Simulation summary

orthorhombic LaScO3 (Pnma), P substituting for O (4-fold site), 1 in 24 by LDA (remark: doubtful: it includes the strain energy of another functional's geometry) => substitution energy 8.30 eV
permingeatite (Cu<sub>3</sub>SbSe<sub>4</sub>), P-for-Sb substitution (P<sub>Sb</sub>), 1 in 4 by PBEsol => substitution energy 0.37 eV
hcp Fe (P63/mmc), Ta substituting for Fe, 1 in 36 by PBEsol (remark: doubtful: it relaxed to a cell whose proportions differ from the given one's by over 8%) => substitution energy 0.61 eV
tetragonal calcium nickel silver antimonide Ca<sub>2</sub>Ni<sub>3</sub>AgSb<sub>4</sub> (P-4m2, No. 115), Au-for-Ag substitution (Au<sub>Ag</sub>), 1 in 4 by PBEsol => substitution energy -0.24 eV
triclinic intermetallic Ca<sub>5</sub>Pd<sub>2</sub> (P-1, No. 2), Ta-for-Ca substitution (Ta<sub>Ca</sub>) (4-fold site), 1 in 20 by r2SCAN+rVV10+SOC (remark: doubtful: it includes the strain energy of another functional's geometry) => substitution energy 2.34 eV
hexagonal intermetallic SrMg<sub>9</sub>Ag<sub>2</sub> (P6/mmm, No. 191), Cu-for-Ag substitution (Cu<sub>Ag</sub>), 1 in 12 by BEEF-vdW (remark: doubtful: it includes the strain energy of another functional's geometry) => substitution energy 0.23 eV
monoclinic intermetallic Ir<sub>5</sub>Al<sub>6</sub> (C2/m, No. 12), Cd-for-Al substitution (Cd<sub>Al</sub>) (12-fold site), 1 in 18 by MACE-MPA-0 (machine-learned potential) => substitution energy 2.18 eV
Sc2Ni9Ga (P4/mmm), Zn substituting for Ni (site 3 of 4), 1 in 36 by PET-OMat-S (machine-learned potential) => substitution energy -0.26 eV